Simulation summary

monoclinic Na<sub>2</sub>TlRhO<sub>4</sub> (P2/m, No. 10) | r²SCAN | E<sub>hull</sub> 27 meV atom⁻¹ | cohesion energy 3.88 eV/atom | theoretical density 7.15 g/cm^3 | formation energy per atom including spin-orbit coupling -1.245 eV/atom